Calculated properties

[r2SCAN+U] Fe2CaBa3O9 [P6_3/mmc], temp. 600 K: lattice thermal conductivity within one 100 nm grain (a) = 1.3 W/(m K), lattice thermal conductivity within one 100 nm grain (b) = 1.3 W/(m K), lattice thermal conductivity within one 100 nm grain (c) = 1.6 W/(m K)